First-principles data

HSE06 run on IrSbS(010) surface [Pca21], top layer S, then Ir, from the bulk band edges finished: surface ionization energy = 6.14 eV
HSE06 run on MnSr2Te2F2(110) surface [P-4m2], top layer MnF2, then Sr2Te2, from the bulk band edges finished: surface ionization energy = 6.72 eV
r2SCAN run on SrSc2O4 [Pnma], (100) surface finished: surface ionization energy = 3.51 eV
r2SCAN+rVV10 run on InNaK2Sb2(110) surface [Cmce], top layer K, then Sb and In, from the bulk band edges finished: surface ionization energy = 3.81 eV